Simulation summary

intermetallic Ni$_6$ZnGa$_8$ (R$\bar{3}$), (10$\bar{1}$1) surface, film 11.1 angstroms in thickness | PBEsol | work function Φ: 4.60 eV
BaSi$_6$N$_8$ (Imm2), absolute temperature 600 K | r2SCAN | phonon thermal conductivity: 11 W/m·K | isotope-pure lattice thermal conductivity (LTC): 11 W/m·K | κ$_{ph}$ with boundary scattering for 100 nm grains: 7.4 W/m·K | phonon thermal diffusivity: 3.6 mm²/s | constant-volume heat capacity: 2.91 MJ/(m³ K) | heat-capacity-weighted anharmonic phonon linewidth as a percentage of frequency: 1.1
intermetallic BaTl$_2$ (P6$_3$/mmc) | r2SCAN | formation energy from the elements: -0.51 eV atom⁻¹
Ga$_6$As$_5$Sb (P3m1) | r2SCAN | elastic modulus C$_{44}$: 39.38 GPa | Hill-averaged Poisson ratio: 0.234 | empirically estimated Vickers hardness: 6.545 GPa | longitudinal sound velocity v$_l$ (polycrystalline): 4.836 km s⁻¹ | polycrystalline shear wave velocity: 2.850 km s⁻¹ | Debye temperature (elastic): 327.3 K
Ge$_2$Sn$_5$C (Amm2) | PET-MAD-S 1.6 (machine-learned potential) | mean atomic volume: 27.0 Å³/atom
francium calcium hydride (Fr$_2$CaH$_4$) (I4/mmm) | r2SCAN | crystallographic density D$_x$: 4.796 g/cm³ | average nearest-neighbour interatomic distance: 2.579 angstrom | unit cell dimension a: 4.629 angstrom | unit cell dimension c: 15.84 angstrom | mean distance d$_{avg}$ of the 6 nearest atoms from the Ca site: 2.308 angstrom
strontium yttrium telluride (SrY$_2$Te$_4$) (P2/m) | SCAN | mean atomic volume: 37.0 Å³/atom
strontium calcium oxide (Sr$_2$CaO$_3$) (P$\bar{3}$m1) | r2SCAN+U, scaled to measurement | Mn²⁺ emission energy (r2SCAN+U): 2.08 eV
Cd$_2$Hg$_2$S$_3$Se (Pm), chlorine-on-selenium substitution, site fraction 1/4 | HSE06 | calculated width of the largest electronic gap close to E$_F$: 0.992 eV | calculated energy gap between occupied and unoccupied states: 0.000 eV
LiAc3Fe2O9 (P-3m1) | r2SCAN+U | first-neighbor distance r(Fe–O): 1.87 angstrom | first-neighbor distance r(Li–O): 2.04 angstrom | first-neighbor distance r(Ac–O): 2.74 angstrom
iron nickel boride (Fe$_2$NiB) (Pnma) | r2SCAN + SOC | Ni orbital moment for magnetization along the c axis: 0.032 μB | orbital contribution to the Ni magnetic moment with spins oriented along the a axis: 0.026 μB
K2Zr(BO3)2 (R-3m), Zr vacancy | r2SCAN with HSE06 band edges | zero-phonon line energy E$_{ZPL}$ for capture of an electron by the defect with charge -3: 2.37 eV | lattice reorganization energy λ (e⁻ capture, initial q = -3): 1.33 eV | avg. phonon energy (e⁻ capture at q = -3): 98 meV | classical barrier for electron capture by multiphonon emission at a center of charge -3: 0.20 eV | PL peak position for radiative electron capture by the -3 charge state: 1.04 eV | emission FWHM at 300 K for electron capture in charge state -3: 0.87 eV